First-principles data

Al2Si2O7 [C2/c], F on O's site, site 8f at 0.21 0.42 0.11 by DFT-HSE06 -> transition level above valence band (+1/-1) 5.29 eV, transition level below conduction band (+1/-1) 1.90 eV
Na3In2GaO6 [P-31m, No. 162], uniaxial strain ε = -1% along [0001] by DFT-PBEsol -> static dielectric constant 11.8
C10H16I2N2O2 [P21/c, No. 14] by r2SCAN+rVV10 -> formation energy -0.31 eV/atom
Ca2Pt3In5 [Cmc21] by DFT-r2SCAN -> nearest neighbours (Pt–In) 2.72 Å, nearest neighbours (Ca–Pt) 2.90 Å
BaAlIrO6 [P312, No. 149] by r2SCAN shifted to the HSE06 gap -> computed onset above band gap 0.02 eV, onset of direct absorption at 10 per μm 1.30 eV, direct absorption at 589 nm 5.0 per μm, efficiency of an ideal solar cell 0.5 μm thick by direct absorption 32.4 %
amorphous Si44Ge17Te39 by r2SCAN with HSE06's shift (remark: a learned potential made the glass) -> refractive index at 1550 nm 3.796
Ca4Mg3 [I4/mmm, No. 139] by MACE-MPA-0 (machine-learned potential) -> volume 33.1 Å³/atom
ordered Mg0.5Zn0.5O [P3m1, No. 156] by DFT-r2SCAN -> lattice thermal conductivity in its best direction at 300 K by the Boltzmann equation in r2SCAN 51.32 W/(m K), rise in the lattice thermal conductivity in r2SCAN at 300 K with one isotope of each element 8.95 %
Ba2In2As2P [C2/m, No. 12] by r2SCAN+rVV10 -> field gradient Vzz (P) 9.38 ×10²¹ V/m², field gradient's asymmetry (P) 0.52
SrAgSbSe3 [P21/m, No. 11] by r2SCAN+rVV10 and r2SCAN -> electron Frohlich coupling 1.41, electron polaron binding 26 meV, electron polaron mass 0.37 m_e, mean longitudinal polar phonon 18 meV
CrGeS3 [R-3, No. 148] by r2SCAN+rVV10 -> band centre from the valence band top (filled shells, S 3p) -2.72 eV
In3Ga2P2Sb3 [R3m, No. 160], uniaxial ε_[0001] = +1%, ε_⊥ = 0 by r2SCAN+D4 -> energy relative to the unstrained cell 1.016 meV/atom, uniaxial stress, positive in tension 1.129 GPa
La4IrAsS2 [P2/m] by r2SCAN+rVV10 -> unscreened plasma energy of free electrons 2.38 eV, least unscreened plasma energy over polarisations 1.95 eV, lowest plasmon 11.82 eV, sunlight absorbed by an opaque piece 66 %, daylight through a 10 nm film 47 %, width of hyperbolic range 0.06 eV
BaYZn2Ge2 [P63/mmc] by DFT-r2SCAN -> interband ε2 (3 eV) 12, interband ε2 (5 eV) 8.5
Ga2O3 [Pnma, No. 62], uniaxial ε_[100] = +2.25%, ε_⊥ = 0 by HSE06+D3(BJ) -> computed smallest direct gap 3.406 eV [lab value: unstrained Ga2O3 (β, C2/m): smallest direct gap = 4.9 eV (ARPES)]
K2NaRhF6 [Fm-3m, No. 225] by DFT-r2SCAN -> electron effective mass 2.50 m_e